First-principles data

r²SCAN run on tetragonal Zn₉AgPd₂ in P4/mmm, No. 123 finished: elastic modulus c11 = 145 GPa, elastic modulus c12 = 95.7 GPa, elastic modulus c13 = 118 GPa, elastic modulus c33 = 133 GPa, elastic modulus c44 = 67.2 GPa, elastic modulus c66 = 57.3 GPa
r²SCAN run on orthorhombic Sn₆FeY₂ in Cmmm, No. 65 finished: elastic modulus c11 = 126 GPa, elastic modulus c12 = 36.7 GPa, elastic modulus c13 = 51.1 GPa, elastic modulus c22 = 101 GPa, elastic modulus c23 = 36.9 GPa, elastic modulus c33 = 112 GPa
r²SCAN+rVV10 run on monoclinic AgSrSbSe₃ in P2₁/m, No. 11 finished: elastic modulus c46 = -2.3 GPa
r²SCAN+U run on triclinic MnCrTi₃P₆O₂₄ in P1, No. 1 finished: elastic modulus c44 = 44.9 GPa, elastic modulus c55 = 55.1 GPa, elastic modulus c66 = 50.3 GPa, elastic modulus c14 = 3.7 GPa, elastic modulus c15 = 0.5 GPa, elastic modulus c16 = -8.8 GPa
r²SCAN run on monoclinic Ag₂CuSc₈ in C2/m, No. 12 finished: elastic modulus c44 = 45.0 GPa, elastic modulus c55 = 23.9 GPa, elastic modulus c66 = 40.9 GPa, elastic modulus c15 = -4.3 GPa, elastic modulus c25 = 1.3 GPa, elastic modulus c35 = -0.8 GPa
r²SCAN+rVV10 run on HfSnSe3 in P21/m finished: elastic modulus c46 = 1.8 GPa
r²SCAN run on trigonal In₂Cu₄Ti₃ in P3̄m1, No. 164 finished: elastic modulus c11 = 223 GPa, elastic modulus c12 = 87.8 GPa, elastic modulus c13 = 64.6 GPa, elastic modulus c33 = 241 GPa, elastic modulus c44 = 49.7 GPa, elastic modulus c14 = -28.0 GPa
r²SCAN+rVV10 run on tetragonal Sc₂BaSb₂O in P4/mmm, No. 123 finished: elastic modulus c11 = 144 GPa, elastic modulus c12 = 50.5 GPa, elastic modulus c13 = 31.9 GPa, elastic modulus c33 = 67.4 GPa, elastic modulus c44 = 33.0 GPa, elastic modulus c66 = 64.9 GPa
r²SCAN+rVV10 run on tetragonal BiCa₂Ba₂SbN in I4mm, No. 107 finished: elastic modulus c11 = 78.1 GPa, elastic modulus c12 = 30.5 GPa, elastic modulus c13 = 22.5 GPa, elastic modulus c33 = 66.3 GPa, elastic modulus c44 = 13.9 GPa, elastic modulus c66 = 42.6 GPa
r²SCAN+rVV10 run on monoclinic CuSeO₃ in C2/m, No. 12 finished: elastic modulus c11 = 35.3 GPa, elastic modulus c12 = 39.3 GPa, elastic modulus c13 = 22.7 GPa, elastic modulus c22 = 134 GPa, elastic modulus c23 = 24.0 GPa, elastic modulus c33 = 41.6 GPa
r²SCAN run on monoclinic Ir₃Rh₃La₂B₄ in P2/m, No. 10 finished: elastic modulus c44 = 112 GPa, elastic modulus c55 = 150 GPa, elastic modulus c66 = 107 GPa, elastic modulus c15 = 2.4 GPa, elastic modulus c25 = 1.8 GPa, elastic modulus c35 = 4.1 GPa
r²SCAN run on orthorhombic PdY₂La in Pnma, No. 62 finished: elastic modulus c11 = 82.8 GPa, elastic modulus c12 = 28.8 GPa, elastic modulus c13 = 37.1 GPa, elastic modulus c22 = 68.3 GPa, elastic modulus c23 = 34.9 GPa, elastic modulus c33 = 78.7 GPa
r²SCAN+rVV10 run on tetragonal PbTe₂ in I4/mcm, No. 140 finished: elastic modulus c11 = 63.0 GPa, elastic modulus c12 = 51.5 GPa, elastic modulus c13 = 28.7 GPa, elastic modulus c33 = 57.0 GPa, elastic modulus c44 = 22.2 GPa, elastic modulus c66 = 34.5 GPa
r²SCAN run on MoCrRh4 in Amm2 finished: elastic modulus c44 = 119 GPa, elastic modulus c55 = 92.4 GPa, elastic modulus c66 = 116 GPa
r²SCAN run on tetragonal TiNa₂Si₄O₁₁ in I4/m, No. 87 finished: elastic modulus c16 = -1.6 GPa
r²SCAN+rVV10 run on triclinic C₁₀H₆BrNO₂ in P1̄, No. 2 finished: elastic modulus c11 = 16.2 GPa, elastic modulus c12 = 9.0 GPa, elastic modulus c13 = 4.9 GPa, elastic modulus c22 = 26.0 GPa, elastic modulus c23 = 13.7 GPa, elastic modulus c33 = 32.0 GPa
r²SCAN run on hexagonal AgErSi in P6̄2m, No. 189 finished: elastic modulus c11 = 171 GPa, elastic modulus c12 = 53.2 GPa, elastic modulus c13 = 68.3 GPa, elastic modulus c33 = 176 GPa, elastic modulus c44 = 74.5 GPa
r²SCAN+rVV10 run on monoclinic PdGeSe₄ in P2/m, No. 10 finished: elastic modulus c46 = -1.3 GPa
r²SCAN run on Y2PtCu in Pmc21 finished: elastic modulus c44 = 28.5 GPa, elastic modulus c55 = 35.2 GPa, elastic modulus c66 = 37.7 GPa
r²SCAN run on Nd4N2Se3 in C2/c finished: elastic modulus c11 = 126 GPa, elastic modulus c12 = 44.4 GPa, elastic modulus c13 = 48.3 GPa, elastic modulus c22 = 139 GPa, elastic modulus c23 = 50.6 GPa, elastic modulus c33 = 95.9 GPa
r²SCAN run on Co5RuAl6 in Cmmm finished: elastic modulus c44 = 153 GPa, elastic modulus c55 = 154 GPa, elastic modulus c66 = 116 GPa
r²SCAN run on V7P4 in C2/m finished: elastic modulus c11 = 385 GPa, elastic modulus c12 = 145 GPa, elastic modulus c13 = 140 GPa, elastic modulus c22 = 323 GPa, elastic modulus c23 = 131 GPa, elastic modulus c33 = 371 GPa
r²SCAN run on Ba2Pd2Cu in Immm finished: elastic modulus c11 = 85.8 GPa, elastic modulus c12 = 41.5 GPa, elastic modulus c13 = 34.7 GPa, elastic modulus c22 = 63.6 GPa, elastic modulus c23 = 29.9 GPa, elastic modulus c33 = 78.9 GPa
r²SCAN run on SrCa3Hf4O12 in Pm finished: elastic modulus c44 = 101 GPa, elastic modulus c55 = 108 GPa, elastic modulus c66 = 90.9 GPa, elastic modulus c15 = 4.7 GPa, elastic modulus c25 = 0.7 GPa, elastic modulus c35 = 2.9 GPa
r²SCAN+rVV10 run on monoclinic La₄PSe₂S in P2/m, No. 10 finished: elastic modulus c11 = 131 GPa, elastic modulus c12 = 41.7 GPa, elastic modulus c13 = 59.8 GPa, elastic modulus c22 = 134 GPa, elastic modulus c23 = 61.1 GPa, elastic modulus c33 = 113 GPa
r²SCAN+rVV10 run on monoclinic Ga₂PbBr₈ in C2/m, No. 12 finished: elastic modulus c44 = 3.8 GPa, elastic modulus c55 = 4.9 GPa, elastic modulus c66 = 0.6 GPa, elastic modulus c15 = -3.6 GPa, elastic modulus c25 = 0.2 GPa, elastic modulus c35 = 2.2 GPa
r²SCAN run on Y3RhSi3 in C2/m finished: elastic modulus c11 = 189 GPa, elastic modulus c12 = 67.3 GPa, elastic modulus c13 = 43.8 GPa, elastic modulus c22 = 193 GPa, elastic modulus c23 = 67.4 GPa, elastic modulus c33 = 199 GPa
r²SCAN run on Sr2AgCuO4 in P4/mmm finished: elastic modulus c11 = 278 GPa, elastic modulus c12 = 102 GPa, elastic modulus c13 = 38.2 GPa, elastic modulus c33 = 157 GPa, elastic modulus c44 = 38.5 GPa, elastic modulus c66 = 66.0 GPa
r²SCAN+rVV10 and r²SCAN run on monoclinic Al₂Ag₂TeSe₃ in C2, No. 5 finished: elastic modulus c11 = 75.6 GPa, elastic modulus c12 = 48.7 GPa, elastic modulus c13 = 45.5 GPa, elastic modulus c22 = 73.5 GPa, elastic modulus c23 = 51.7 GPa, elastic modulus c33 = 82.1 GPa
r²SCAN+rVV10 run on triclinic UH₄C₈O₆ in P1̄, No. 2 finished: elastic modulus c11 = 44.4 GPa, elastic modulus c12 = 20.0 GPa, elastic modulus c13 = 36.6 GPa, elastic modulus c22 = 29.8 GPa, elastic modulus c23 = 35.6 GPa, elastic modulus c33 = 73.7 GPa
r²SCAN+rVV10 run on triclinic PdY₆Br₁₀ in P1̄, No. 2 finished: elastic modulus c11 = 48.0 GPa, elastic modulus c12 = 11.4 GPa, elastic modulus c13 = 9.4 GPa, elastic modulus c22 = 54.0 GPa, elastic modulus c23 = 12.2 GPa, elastic modulus c33 = 44.4 GPa
r²SCAN run on hexagonal Ca₃Be₆B₅O₁₆F in P6₃/m, No. 176 finished: elastic modulus c11 = 323 GPa, elastic modulus c12 = 97.1 GPa, elastic modulus c13 = 65.6 GPa, elastic modulus c33 = 291 GPa, elastic modulus c44 = 62.3 GPa